Computed values

Calculations on Ag on Cs's site in CsAgHfTe3 [P21/m] (in the growth that favours it most) with r2SCAN+rVV10 with HSE06 band edges yield a formation energy with Fermi level in mid gap of 0.81 eV.

Calculations on O vacancy in titanite-type CaGe2O5 [C2/c] (site 4e at 0 0.07 0.25, in the growth that favours it most) with r2SCAN with HSE06 band edges (remark: further charges may be stable) yield a formation energy with Fermi level in mid gap of 0.64 eV.